We ran r²SCAN with HSE06 band edges on As vacancy in Ga7AlAs8 in F-43m (site 16e at 0.88 0.88 0.88) (remark: further charges may be stable) and found that its ZPL energy for electron capture by the 0 charge state is 0.76 eV and its average phonon energy for electron capture in charge state 0 is 15 meV.